Calculated properties

We ran DFT (r2SCAN) on Co23Rh24PtAs24 in Pm, No. 6 and found that its unit-cell volume is 938.9 Å³, its number of atoms in the cell is 72 and its volume per atom is 13.04 Å³.

We ran GAM on TiPtSi in F-43m and found that its unit-cell volume is 201.4 Å³ and its number of formula units Z is 4.

When C5H4Cl2Cu3N3 in P21/m, No. 11 is calculated with r2SCAN+rVV10, the unit-cell volume is 411.7 Å³ and the number of formula units Z is 2.

We ran DFT (r2SCAN) on WMo2Ru2 in I4mm, No. 107 and found that its unit-cell volume (10 atoms) is 152.3 Å³.

When NaCuScTe3 in P21/m, No. 11 is calculated with r2SCAN+rVV10, the unit-cell volume is 326.8 Å³, the number of atoms in the cell is 12 and the volume per atom is 27.23 Å³.

We ran PET-OMat-S (machine-learned potential) on Mg4IrPtAl2 in P-6m2, No. 187 and found that its unit-cell volume (Z = 1) is 143.0 Å³.

When CaMgS2 in R-3m, No. 166 is calculated with DFT (r2SCAN), the unit-cell volume (hexagonal axes, Z = 3) is 243.1 Å³.

We ran DFT (r2SCAN) on Sr2Pd3PtGe4 in P-4m2 and found that its unit-cell volume is 197.6 Å³ and its number of atoms in the cell is 10.

When CsAlWSi2N5 in P3 is calculated with r2SCAN+rVV10, the unit-cell volume is 542.4 Å³, the number of formula units Z is 3 and the volume per atom is 18.08 Å³.

We ran DFT (PBEsol) on ScAlN2 in R3m, No. 160 and found that its unit-cell volume (hexagonal axes) is 148.2 Å³ and its number of formula units Z is 3.

We ran MACE-MPA-0 (machine-learned potential) on InTe in I4/mcm and found that its unit-cell volume is 541.7 Å³ and its number of formula units Z is 8.

We ran DFT (r2SCAN) on G-type Nd2Si2O7 in P21/c, No. 14 and found that its unit-cell volume (44 atoms) is 609.0 Å³.

When ScV5Ge5 in C2/m, No. 12 is calculated with DFT (r2SCAN), the unit-cell volume (44 atoms) is 654.3 Å³.

We ran LAK on AuAlSe2 in P-3m1 and found that its unit-cell volume is 85.35 Å³, its number of atoms in the cell is 4 and its volume per atom is 21.34 Å³.

We ran DFT (PBEsol) on WC in Fm-3m, No. 225 and found that its unit-cell volume is 82.29 Å³, its number of formula units Z is 4 and its volume per atom is 10.29 Å³.

We ran PBE+D3(BJ) on ZnIn2SiO6 in P-6m2 and found that its unit-cell volume is 117.5 Å³, its number of atoms in the cell is 10 and its volume per atom is 11.75 Å³.

When Hf2ZrCo in Cmc21 is calculated with PET-MAD-S 1.6 (machine-learned potential), the unit-cell volume is 309.9 Å³ and the number of atoms in the cell is 16.

We ran DFT (PBEsol) on Cs2CaCl4 in I4/mmm, No. 139 and found that its unit-cell volume (14 atoms) is 481.5 Å³ and its volume per atom is 34.40 Å³.

When MoWSi4 in Cmmm, No. 65 is calculated with DFT (PBEsol), the unit-cell volume is 159.8 Å³ and the number of formula units Z is 2.

When Eu2HF3 in P-62m, No. 189 is calculated with DFT (r2SCAN), the unit-cell volume is 262.6 Å³, the number of formula units Z is 3 and the volume per atom is 14.59 Å³.

We ran HSEsol on Nd3AlS6 in Cmc21, No. 36 and found that its unit-cell volume is 965.6 Å³ and its number of formula units Z is 4.

We ran DFT (LDA) on V2Sn in I4/mmm and found that its unit-cell volume is 89.80 Å³ and its number of atoms in the cell is 6.

When SbTeSe3 in P21/m is calculated with DFT (r2SCAN), the unit-cell volume is 307.7 Å³ and the number of atoms in the cell is 10.

When LaKO2 in P63/mmc, No. 194 is calculated with DFT (PBEsol), the unit-cell volume is 173.7 Å³ and the number of atoms in the cell is 8.

When Si2STe3 in Cm is calculated with rVV10, the unit-cell volume is 394.2 Å³, the number of formula units Z is 2 and the volume per atom is 32.85 Å³.

We ran DFT (r2SCAN) on SrCu2SiO4 in I-42m, No. 121 and found that its unit-cell volume is 190.6 Å³ and its number of atoms in the cell is 16.

When LaRuAl4Si2 in P4/mmm is calculated with DFT (r2SCAN), the unit-cell volume is 145.8 Å³ and the number of atoms in the cell is 8.

We ran HISS on Pt2CuAl in Fm-3m, No. 225 and found that its unit-cell volume (Z = 4) is 218.6 Å³.

We ran DFT (PBEsol) on AgBiSeTe in R3m, No. 160 and found that its unit-cell volume (hexagonal axes, 12 atoms) is 381.2 Å³.

When MgAlGaSe2Te2 in C2, No. 5 is calculated with DFT (PBEsol), the unit-cell volume is 397.1 Å³ and the number of formula units Z is 2.

When PdNi3Ge4 in Pm is calculated with DFT (PBEsol), the unit-cell volume is 110.6 Å³, the number of atoms in the cell is 8 and the volume per atom is 13.82 Å³.

When Sc2MnCdC in P4/mmm is calculated with DFT (PBEsol) (remark: not the ground state; doubtful), the unit-cell volume (Z = 1) is 77.57 Å³.